Calculated properties

Task: estimate the HSE06 result for O_{Cl} in ICl3 [No. 14] (on the 4e position, fractional coordinates 0.25, 0.75, 0.3).
Answer: (+1/0) charge transition level above the VBM 1.01 eV, (+1/0) charge transition level below the CBM 1.88 eV, (0/−1) charge transition level above the VBM 1.29 eV and (0/−1) charge transition level below the CBM 1.60 eV

Q: What does HSE06 give for N on Ge's site in BeGeN2 [Pna21]?
A: The (+1/0) charge transition level above the VBM is 1.95 eV, the (+1/0) charge transition level below the CBM is 3.08 eV, the (0/−1) charge transition level above the VBM is 2.82 eV and the (0/−1) charge transition level below the CBM is 2.21 eV.

Task: estimate the r2SCAN with HSE06 band edges result for V_{P} in AlZnPSe [No. 160] (remark: further charges may be stable).
Answer: (−1/−2) charge transition level above the VBM 2.06 eV, (−1/−2) charge transition level below the CBM 0.85 eV, (−2/−3) charge transition level above the VBM 2.76 eV and (−2/−3) charge transition level below the CBM 0.15 eV

Q: What does HSE06 give for V_{S} in PbFCl-type NdSF (remark: further charges may be stable; 4f levels left out)?
A: The (+2/+1) charge transition level above the VBM is 2.06 eV, the (+2/+1) charge transition level below the CBM is 0.10 eV, the (+1/0) charge transition level above the VBM is 2.13 eV and the (+1/0) charge transition level below the CBM is 0.02 eV.

Q: What does r2SCAN with HSE06 band edges give for V_{Sr} in Bi2Sr2O7 [No. 74] (4c lattice site at (0.25, 0.25, 0.25) in reduced coordinates)?
A: The (+3/+2) charge transition level above the VBM is 0.17 eV, the (+3/+2) charge transition level below the CBM is 1.50 eV, the (+2/+1) charge transition level above the VBM is 1.06 eV and the (+2/+1) charge transition level below the CBM is 0.61 eV.

Task: estimate the r2SCAN with HSE06 band edges result for interstitial Sb in Li3DySb2 [P-3m1] (remark: further charges may be stable; 4f levels left out).
Answer: (0/−1) charge transition level above the VBM 0.01 eV and (0/−1) charge transition level below the CBM 0.12 eV

Task: estimate the HSE06 result for Mg_{Ga} in Ga2Na2GeO6 [No. 12] (remark: further charges may be stable).
Answer: (0/−1) charge transition level above the VBM 0.87 eV and (0/−1) charge transition level below the CBM 4.28 eV

Task: estimate the HSE06 result for Cu vacancy in Cu2MgSnTe4 [I-4] (site 2c at 0 0.5 0.25).
Answer: (0/−1) charge transition level above the VBM 0.05 eV and (0/−1) charge transition level below the CBM 0.66 eV

Task: estimate the r2SCAN with HSE06 band edges result for Mg_{Y} in tetragonal YOF [No. 129] (remark: further charges may be stable).
Answer: (0/−1) charge transition level above the VBM 1.40 eV and (0/−1) charge transition level below the CBM 5.24 eV

Q: What does HSE06 give for H_{i} in 9R perovskite BaSiO3?
A: The (+1/−1) charge transition level above the VBM is 3.10 eV and the (+1/−1) charge transition level below the CBM is 2.21 eV.

Task: estimate the HSE06 result for V_{Se} in orthorhombic InLiSe2 (4a position with (x, y, z) = (0.08, 0.63, 0.38)).
Answer: (+2/0) charge transition level above the VBM 1.08 eV and (+2/0) charge transition level below the CBM 1.57 eV

Task: estimate the HSE06 result for N_{Se} in Hf2Y2O5Se2 [No. 139] (remark: further charges may be stable).
Answer: (0/−1) charge transition level above the VBM 0.62 eV and (0/−1) charge transition level below the CBM 2.48 eV

Task: estimate the r2SCAN with HSE06 band edges result for a thulium-on-silver substitution in tetragonal Ag2BaF2SrTe2 [P4mm, tetragonal] (remark: 4f levels left out).
Answer: (0/−2) charge transition level above the VBM 2.13 eV and (0/−2) charge transition level below the CBM 0.16 eV

Task: estimate the r2SCAN with HSE06 band edges result for Na_{Mg} in MgLi2Br4 [No. 65] (remark: further charges may be stable).
Answer: (0/−1) charge transition level above the VBM 1.33 eV and (0/−1) charge transition level below the CBM 4.47 eV

Q: What does r2SCAN with HSE06 band edges give for S_{Se} in Ag2B2SeS3 [No. 5] (remark: further charges may be stable; Its formation energy is below zero at every Fermi level, so either the crystal takes up this defect in bulk, or a competing phase that would limit it isn't listed)?
A: The (0/−2) charge transition level above the VBM is 2.37 eV and the (0/−2) charge transition level below the CBM is 0.37 eV.

Q: What does HSE06 give for S on Zn's site in Zn2SeS [P-4m2]?
A: The (+1/0) charge transition level above the VBM is 0.41 eV, the (+1/0) charge transition level below the CBM is 2.35 eV, the (0/−1) charge transition level above the VBM is 1.79 eV, the (0/−1) charge transition level below the CBM is 0.97 eV, the (−1/−2) charge transition level above the VBM is 1.79 eV and the (−1/−2) charge transition level below the CBM is 0.96 eV.

Q: What does HSE06 give for V_{Er} in ErKO2 [No. 166] (remark: 4f levels left out)?
A: The (−2/−3) charge transition level above the VBM is 1.75 eV and the (−2/−3) charge transition level below the CBM is 3.89 eV.

Q: What does r2SCAN with HSE06 band edges give for Gd_{Pd} in PdCuSbS3 [No. 19] (remark: further charges may be stable; 4f levels left out)?
A: The (+1/0) charge transition level above the VBM is 1.33 eV and the (+1/0) charge transition level below the CBM is 0.02 eV.

Q: What does r2SCAN give for V_{O}–Ga_{Al} in theta-Al2O3 (remark: Ga_Al–v_O(+2) has rearranged away from the named sites)?
A: The (+2/0) charge transition level above the VBM is 1.75 eV.

Task: estimate the HSE06 result for Tb on Cu's site in stannite-type Cu2ZnSiTe4 (remark: further charges may be stable; 4f levels left out).
Answer: (+2/+1) charge transition level above the VBM 0.53 eV, (+2/+1) charge transition level below the CBM 0.61 eV, (+1/0) charge transition level above the VBM 0.54 eV and (+1/0) charge transition level below the CBM 0.60 eV

Task: estimate the HSE06 result for Mg vacancy in Li2MgSi [P-43m] (site 3c at 0 0.5 0.5).
Answer: (0/−1) charge transition level above the VBM 0.00 eV, (0/−1) charge transition level below the CBM 0.49 eV, (−1/−2) charge transition level above the VBM 0.02 eV and (−1/−2) charge transition level below the CBM 0.47 eV

Q: What does HSE06 give for H_{i} in PtLa2BaO5 [No. 127]?
A: The (+1/−1) charge transition level above the VBM is 2.58 eV and the (+1/−1) charge transition level below the CBM is 1.09 eV.

Q: What does HSE06 give for N_{O} in benitoite-type MgKP3O9 (Wyck. 6k, x/a = 0.43, y/b = 0.28, z/c = 0.25) (remark: further charges may be stable)?
A: The (0/−1) charge transition level above the VBM is 2.34 eV and the (0/−1) charge transition level below the CBM is 4.68 eV.

Task: estimate the HSE06 result for Ca_{Zr}–Ca_{Zr} in monoclinic ZrO2 (remark: the host may rearrange around Ca_Zr–Ca_Zr(+1); a lower state of Ca_Zr–Ca_Zr(+1) may be missing; the host may rearrange around Ca_Zr–Ca_Zr(0)).
Answer: (+1/0) charge transition level above the VBM 0.51 eV and (+1/0) charge transition level below the CBM 4.69 eV

Task: estimate the r2SCAN with HSE06 band edges result for N_{Ga} in Al3GaN4 [No. 215].
Answer: (+2/+1) charge transition level above the VBM 1.25 eV, (+2/+1) charge transition level below the CBM 3.38 eV, (+1/0) charge transition level above the VBM 2.21 eV, (+1/0) charge transition level below the CBM 2.42 eV, (0/−1) charge transition level above the VBM 2.87 eV and (0/−1) charge transition level below the CBM 1.76 eV

Task: estimate the HSE06 result for Sn_{As} in CdCsAsSe3 [No. 14].
Answer: (+1/0) charge transition level above the VBM 0.85 eV, (+1/0) charge transition level below the CBM 1.98 eV, (0/−1) charge transition level above the VBM 1.14 eV and (0/−1) charge transition level below the CBM 1.69 eV

Q: What does r2SCAN give for Cl_{Te}–Al_{Zn} in zinc-blende ZnTe (remark: the host may rearrange around Al_Zn–Cl_Te(0); Al_Zn–Cl_Te can rearrange into a lower defect)?
A: The (+2/0) charge transition level above the VBM is 1.04 eV.

Q: What does r2SCAN give for a vacancy of O next to a vacancy of Si in ZrSiO4 [I41/amd] (remark: v_O–v_Si can rearrange into a lower defect)?
A: The (−2/−3) charge transition level above the VBM is 4.84 eV.

Task: estimate the r2SCAN with HSE06 band edges result for a vanadium substitutional on Zr in Zr7Cu4S16 [No. 160] (9b site (0.16, 0.84, 0.39)).
Answer: (+1/0) charge transition level above the VBM 0.35 eV, (+1/0) charge transition level below the CBM 0.74 eV, (0/−1) charge transition level above the VBM 0.70 eV and (0/−1) charge transition level below the CBM 0.39 eV

Task: estimate the r2SCAN result for Ge_{Al} in a-Al–N–O (42.9 at.% Al, 14.3 at.% N and 42.9 at.% O) (site-averaged) (remark: the same calculation in HSE06 failed its lab check in oxides; a learned potential made the glass).
Answer: (+1/0) charge transition level above the VBM 2.72 eV, (0/−1) charge transition level above the VBM 1.83 eV and (+1/−1) charge transition level above the VBM 2.28 eV

Q: What does HSE06 give for a vanadium substitutional on Cd in Cd2TeSe [No. 115]?
A: The (+1/0) charge transition level above the VBM is 0.75 eV and the (+1/0) charge transition level below the CBM is 0.60 eV.

Task: estimate the r2SCAN with HSE06 band edges result for Al_{Mg} in ZrMg4N4 [No. 2] (2i position, fractional coordinates 0.26, 0.74, 0.5).
Answer: (+1/0) charge transition level above the VBM 2.38 eV and (+1/0) charge transition level below the CBM 0.03 eV